Computed values

compound, space group, functional, remark, magnetic moment [μB per formula unit]
La2CoO4, "I4/mmm, no. 139", LAK, other calculations of this phase find no net moment, 2.57
CeFe8Al4, I4/mmm, DFT (r2SCAN), -, 18.3
Na2AlSi3O8(OH), "P-1, no. 2", DFT (r2SCAN), -, 0.00
ScTiAl6, "Fm-3m, no. 225", DFT (r2SCAN), -, 0.00
Cs5Cl4, "C2/m, no. 12", DFT (PBE), -, 0.00
Ca2MnF6, P42/mnm, r2SCAN+U, -, 5.00
VSb3Te8, "R-3m, no. 166", PBEsol+SOC, another spin order may be lower, 1.36
Ni9Ga, "P4/m, no. 83", DFT (PBE), -, 4.06